DFT results

## Bi2MgO5 (Pbca), self-trapped hole (STH)
DFT (r2SCAN) results
trapping energy: 0.33 eV
level above valence band: 0.82 eV
distortion energy: 0.49 eV

## CaAg2SiSe4 (I222), self-trapped electron
r2SCAN+rVV10 results
remark: no self-trapped carrier was found
trapping energy: 0.00 eV

## α-Bi2O2(SeO3), self-trapped hole (STH)
r2SCAN+rVV10 results
trapping energy: 0.43 eV
level above valence band: 1.20 eV
distortion energy: 0.77 eV
hopping barrier: 0.13 eV

## InAl3N4 (Cm), self-trapped hole
DFT (r2SCAN) results
remark: no self-trapped carrier was found
trapping energy: 0.00 eV

## InSiTe (R-3m), self-trapped electron
r2SCAN+rVV10 results
remark: no self-trapped carrier was found
trapping energy: 0.00 eV

## Sr3B2S6 (C2/c), self-trapped hole (STH)
DFT (r2SCAN) results
trapping energy: 0.27 eV
level above valence band: 0.97 eV
distortion energy: 0.70 eV

## ZnInGaO4 (Cmcm), self-trapped electron polaron
DFT (r2SCAN) results
remark: no self-trapped carrier was found
trapping energy: 0.00 eV

## Li4UO5 (I4/m), self-trapped hole (STH)
DFT (r2SCAN) results
trapping energy: 0.39 eV
level above valence band: 0.98 eV
distortion energy: 0.59 eV

## C22H24N4O4Zn (P-1), self-trapped hole (STH)
r2SCAN+rVV10 results
trapping energy: 0.23 eV
level above valence band: 1.05 eV
distortion energy: 0.82 eV

## Na3ScF6 (P2_1/c), self-trapped hole (STH)
DFT (r2SCAN) results
trapping energy: 2.26 eV
level above valence band: 5.34 eV
distortion energy: 3.08 eV

## Sr2Zn2O2SeS (P3m1), self-trapped electron polaron
DFT (r2SCAN) results
remark: no self-trapped carrier was found
trapping energy: 0.00 eV

## CsCdP3O9 (Pnma), self-trapped hole (STH)
DFT (r2SCAN) results
trapping energy: 0.93 eV
level above valence band: 2.53 eV
distortion energy: 1.60 eV

## RbNaZn2P2 (P-3m1), self-trapped electron polaron
DFT (r2SCAN) results
remark: no self-trapped carrier was found
trapping energy: 0.00 eV

## Ag4CdSi2S7 (Cc), self-trapped electron polaron
DFT (r2SCAN) results
remark: no self-trapped carrier was found
trapping energy: 0.00 eV

## Zn2GaO2N (Cmc2_1), self-trapped electron polaron
DFT (r2SCAN) results
remark: no self-trapped carrier was found
trapping energy: 0.00 eV

## CuGa2AsS2 (I-4m2), self-trapped electron polaron
DFT (r2SCAN) results
remark: no self-trapped carrier was found
trapping energy: 0.00 eV

## IrF3 (R-3c), self-trapped electron
DFT (r2SCAN) results
trapping energy: 0.17 eV
level below conduction band: 0.72 eV
distortion energy: 0.55 eV

## MoO3-II, self-trapped hole (STH)
r2SCAN+rVV10 results
trapping energy: 0.22 eV
level above valence band: 1.13 eV
distortion energy: 0.91 eV

## monoclinic GeP, self-trapped hole (STH)
r2SCAN+rVV10 results
remark: no self-trapped carrier was found
trapping energy: 0.00 eV

## Cu2Al2Se3S (C2), self-trapped electron polaron
DFT (r2SCAN) results
remark: no self-trapped carrier was found
trapping energy: 0.00 eV

## pyrite-type RuS2 (Pa-3), self-trapped electron polaron
DFT (r2SCAN) results
remark: no self-trapped carrier was found
trapping energy: 0.00 eV

## Ba4Ga2O7 (P2_1/c), self-trapped electron polaron
DFT (r2SCAN) results
trapping energy: 0.53 eV
level below conduction band: 2.49 eV
distortion energy: 1.96 eV
hopping barrier: 0.53 eV

## Zr3Sn2Se8 (C2/m), self-trapped electron
r2SCAN+rVV10 results
remark: no self-trapped carrier was found
trapping energy: 0.00 eV

## WMoSe4 (P-6m2), self-trapped electron polaron
r2SCAN+rVV10 results
remark: no self-trapped carrier was found
trapping energy: 0.00 eV